Computed values

Ba4SI4 (C2/m, #12) by r²SCAN+rVV10 -> heat of formation -1.9 eV/atom
RbScTe2 (R-3m, #166), uniaxial strain ∥ [1-100]: -0.5% by r²SCAN -> energy relative to the unstrained structure 0.126 meV/atom, uniaxial stress (tension positive) -0.236 GPa
BeCdGe2P4 (I-4) by HISS -> electron effective mass 0.45 m₀
ZrNb2Al4 (I4/mmm, #139) by r²SCAN -> interband part of Im ε(ω) at a photon energy of 0.5 eV 70, interband part of Im ε(ω) at a photon energy of 0.75 eV 60, interband part of Im ε(ω) at a photon energy of 1 eV 41, interband part of Im ε(ω) at a photon energy of 1.25 eV 33, interband part of Im ε(ω) at a photon energy of 1.5 eV 29, interband part of Im ε(ω) at a photon energy of 2 eV 18
CrRh6Ir (P4/mmm, #123) by r²SCAN + SOC -> MAE density 2.11 MJ/m³, magnetic anisotropy ΔE 1.4 meV per magnetic atom
GaAl3BP5 (R3m, #160), biaxial ε_∥ = -1%, (10-10) plane by GGA-PBEsol -> cell volume per atom 18 Å^3/atom
pyrochlore Ca2Ir2O7, calcium 2p core state, reference: calcium, in space group 225 by r²SCAN -> core-level binding energy referenced to the Fermi level 343.47 eV, XPS binding energy shift -2.73 eV, initial-state core-level shift -4.62 eV, screening contribution to the core-level shift 1.89 eV
MnFeAl (P4/nmm) by rMS-RPBEl (remark: doubtful) -> cell volume per atom 12 Å^3/atom
MnCr2TiO6 (R3, #146) by r²SCAN+U -> calculated rate of change of the minimum vertical gap with the natural logarithm of volume 3.37 eV, d(log moment)/d(log volume) 0.22, inverse volume compressibility 208 GPa
Fe2Bi3 (R-3c, #167) by r²SCAN -> net spin moment 0.0 μB per atom
Lu4NiGa12 (Im-3m, #229) by r²SCAN -> number of electrons in occupied 5d states per Lu atom 2.5, lutetium 5d band centre (filled states only, Fermi level at zero) -3.17 eV, number of electrons in occupied 4f states per Lu atom 14, lutetium 4f band centre (filled states only, Fermi level at zero) -5.20 eV, number of electrons in occupied 3d states per Ni atom 8.9, nickel 3d band centre (filled states only, Fermi level at zero) -2.53 eV
TaRhP (Pnma) by r²SCAN -> N(E_F) with SOC 0.56 per eV per atom, atomization energy per atom with SOC 6.24 eV/atom